First-principles data

compound  symmetry  functional  magnetic moment [μB per formula unit]
Hf$_{2}$CrIr  P4/mmm, No. 123  LDA  0.85